Calculated properties

crystal, space group, case, method, remark, result
Ca2Ag5Al5, Amm2, -, r2SCAN, -, "ωp 3.36 eV; vF,rms 5.75 ×10⁵ m/s; figure of merit ρ0λ 26.6 ×10⁻¹⁶ Ω m²; minimum plasma frequency 3.20 eV; maximum plasma energy ħω_p 3.50 eV; product of resistivity and electron mean free path along the most favourable axis 25.5 ×10⁻¹⁶ Ω m²"
InBNP, Pmc2_1, -, MACE-MPA-0 (machine-learned potential), -, average volume per atom 14.5 Å³/atom
CsCuO, Cmcm, -, WC, -, enthalpy of formation -0.96 eV per atom
Ti2Bi, I4/mmm, -, HSE06, -, frequency of the lowest Γ-point optical mode (negative values denote imaginary frequencies) 70.83 cm^-1
RbAcSeTe, R3m, -, HSE03, -, computed bandgap 2.57 eV
La3MgPt, C2/m, -, r2SCAN, -, CIELAB lightness L* 83; CIELAB a* 1; b* coordinate in CIELAB colour space 6; C*ab 6
Ca2SnS4, Pnma, electrons as charge carriers, HSE06+SOC, -, thermopower at 300 K for a doping level of 1e+18 cm⁻³ -572 uV/K; thermopower at 300 K for a doping level of 1e+19 cm⁻³ -376 uV/K; thermopower at 300 K for a doping level of 1e+20 cm⁻³ -189 uV/K; thermopower at 300 K for a doping level of 1e+21 cm⁻³ -41 uV/K
ScAlN2, Pmc21, holes, PBEsol on HSE06 bands, -, "300 K effective mass for conductivity calculations 1.4 m₀; all-valley density-of-states mass m_DOS at 300 K 1.7 m₀; effective density of states (300 K) 5.4 ×10¹⁹ per cm³; S (model, 1e18 cm⁻³, 300 K) 530 uV/K; optical permittivity ε_opt 5.10; εs 11.7"
Ti2HfVN4, R3m, -3% (0001) biaxial strain, mBEEF, -, computed bandgap 0.00 eV
Ba2ZnHfO5, Imma, -, HSE06, -, computed minimum direct band gap 3.71 eV
In2NpBr6, P2_1/c, -, r2SCAN+rVV10, -, net spin moment 0.33 μB per atom
DyCl3, Cmcm, "(021) surface, ending in Cl over Dy, from the bulk band edges", r2SCAN+rVV10, 4f levels left out, conduction band minimum below the vacuum level 4.07 eV